Within r²SCAN with HSE06 band edges, a Hf2Ni contact on InGaP2(001) (remark: this method failed its lab check) is found to have a Schottky barrier height for electrons of 0.59 eV and a Schottky barrier height for holes of 1.15 eV.

sodium scandium vanadium oxide (Na3Sc2V3O12) (space group Ia-3d, #230) was studied in r2SCAN, where its computed Eg^dir equals 3.60 eV.